Calculated properties

compound  symmetry  system  method  remark  result
FeTa$_{2}$  I4/mmm, no. 139  -  DFT-r2SCAN  -  formation energy relative to the convex hull 24 meV/atom; E$_{coh}$ 6.90 eV per atom; total density of states (TDOS) at E$_{F}$ 0.39 per eV per atom; band value of the electronic specific heat coefficient 2.76 mJ/(mol K²); volumetric mass density 14.67 g cm⁻³; formation energy with SOC -0.055 eV per atom
MnPdSb6  C2/m  -  r²SCAN+rVV10  -  formation energy relative to the convex hull 33 meV/atom; E$_{coh}$ 3.24 eV per atom; total density of states (TDOS) at E$_{F}$ 0.43 per eV per atom; band value of the electronic specific heat coefficient 8.08 mJ/(mol K²); volumetric mass density 7.03 g cm⁻³; formation energy with SOC -0.157 eV per atom
AuIr$_{3}$Y$_{4}$  P4/mmm, no. 123  -  DFT-r2SCAN  -  formation energy relative to the convex hull 0.0 meV/atom; E$_{coh}$ 6.05 eV per atom; total density of states (TDOS) at E$_{F}$ 0.35 per eV per atom; band value of the electronic specific heat coefficient 6.48 mJ/(mol K²); volumetric mass density 11.31 g cm⁻³; formation energy with SOC -0.875 eV per atom
AuAg$_{3}$Ti$_{3}$  Cmcm, no. 63  -  PBEsol+DMFT  -  electronic specific heat coefficient C$_{el}$/T 20.881 mJ/(mol K²)
non-crystalline Fe$_{0.59}$Cr$_{0.25}$B$_{0.11}$Si$_{0.05}$  -  -  DFT-r2SCAN  a learned potential made the glass  vibrational entropy (300 K) 3.19 k_B per atom; zero-point vibrational energy 43.7 meV/atom
Pt$_{3}$Mo  Pm$\bar{3}$m, no. 221  -0.75% biaxial strain parallel to (001)  PBEsol+DMFT  -  electronic specific heat coefficient C$_{el}$/T 22.124 mJ/(mol K²)
wurtz-stannite CdAg$_{2}$GeS$_{4}$  -  -  r²SCAN+rVV10, harmonic, at constant volume  -  harmonic heat capacity C$_{V}$ at 298 K (r2SCAN) 182.4 J/(mol K)
InMgPbNaSe$_{4}$  Imma, no. 74  -  a learned potential, harmonic, on a structure that the potential relaxed and DFT didn't  -  upper edge divided by lower edge of the lowest-frequency gap in the phonon spectrum computed with a machine-learning force field (1 without a gap) 1; zero-point energy from a machine-learned potential 23.5 meV/atom; MLIP vibrational entropy S$_{vib}$ at 298 K 323.2 J/(mol K)
Bi$_{2}$BaO$_{4}$  C2/m, no. 12  -  r²SCAN+rVV10  -  C$_{V}$ at 50 K 49.0 J/(mol K); C$_{V}$ at 100 K 88.2 J/(mol K); C$_{V}$ at 200 K 129.5 J/(mol K); C$_{V}$ at 298 K 149.1 J/(mol K); C$_{V}$ at 600 K 167.3 J/(mol K); C$_{V}$ at 1000 K 171.5 J/(mol K)
AgCo$_{3}$  P$\bar{6}$m2, no. 187  (11$\bar{2}$0) facet, t$_{film}$ = 5.2 Å  PBEsol+DMFT  -  electronic specific heat coefficient C$_{el}$/T 155.12 mJ/(mol K²)
RhFeSi$_{2}$  P4/mmm, no. 123  same cell size and shape as FeCoSi$_{2}$  PBEsol+DMFT  -  electronic specific heat coefficient C$_{el}$/T 14.472 mJ/(mol K²)
Pd$_{3}$Sr$_{2}$Sb$_{2}$As  Immm, no. 71  -  DFT-r2SCAN  -  formation energy relative to the convex hull 1 meV/atom; E$_{coh}$ 3.90 eV per atom; total density of states (TDOS) at E$_{F}$ 0.29 per eV per atom; band value of the electronic specific heat coefficient 5.52 mJ/(mol K²); volumetric mass density 7.13 g cm⁻³; formation energy with SOC -0.917 eV per atom